DFT results

crystal  space group  measured  theory  result
Cs2KOsO6  Fmm2  -  DFT-r2SCAN  crystal density 5.25 g/cm³; cohesive energy of the solid 4.18 eV per atom
AcF3  P63/mmc  AcF3 (P-3c1): density = 7.88 g/cm³ (printed as specific gravity)  r²SCAN+rVV10  crystal density 7.88 g/cm³; energy above the convex hull of competing phases 13 meV/atom; cohesive energy of the solid 6.24 eV per atom
T2-Ta5SiB2  -  -  DFT-r2SCAN  crystal density 14.21 g/cm³; energy above the convex hull of competing phases -38 meV/atom; cohesive energy of the solid 7.84 eV per atom; electronic density of states at the Fermi level N(EF) 0.30 per eV per atom
Tl4SnTe3  R-3m  Tl4SnTe3 (tetragonal, I4/mcm): density = 8.6 g/cm³ (directly measured)  r²SCAN+rVV10  crystal density 7.98 g/cm³; energy above the convex hull of competing phases 52 meV/atom; cohesive energy of the solid 2.83 eV per atom; electronic density of states at the Fermi level N(EF) 0.05 per eV per atom
orthorhombic dicalcium silicide  -  density = 2.17 g/cm³ (PbCl2 type)  DFT-r2SCAN  crystal density 2.18 g/cm³; energy above the convex hull of competing phases -43 meV/atom; cohesive energy of the solid 3.49 eV per atom
SrFe2Ge2  C2/m  -  DFT-r2SCAN  crystal density 6.13 g/cm³; energy above the convex hull of competing phases 92 meV/atom; cohesive energy of the solid 4.04 eV per atom; electronic density of states at the Fermi level N(EF) 0.38 per eV per atom
OsAl2  I4/mmm  -  DFT-PBE  crystal density 9.60 g/cm³; energy above the convex hull of competing phases -89 meV/atom; cohesive energy of the solid 5.63 eV per atom
Th3GeO8  I-42m  -  DFT-r2SCAN  crystal density 8.75 g/cm³; cohesive energy of the solid 7.23 eV per atom
AgRhTe4  P2_1/c  -  DFT-r2SCAN  crystal density 7.81 g/cm³; energy above the convex hull of competing phases 2 meV/atom; cohesive energy of the solid 3.16 eV per atom; electronic density of states at the Fermi level N(EF) 0.33 per eV per atom
LiTaN2  R-3m  -  DFT-r2SCAN  crystal density 8.61 g/cm³; cohesive energy of the solid 6.01 eV per atom
Sr2Co2O5  Cmmm  -  r²SCAN+U  crystal density 5.46 g/cm³
BaHgSn  P6_3/mmc  -  r²SCAN+rVV10  crystal density 7.57 g/cm³; energy above the convex hull of competing phases -26 meV/atom; cohesive energy of the solid 2.86 eV per atom; electronic density of states at the Fermi level N(EF) 0.06 per eV per atom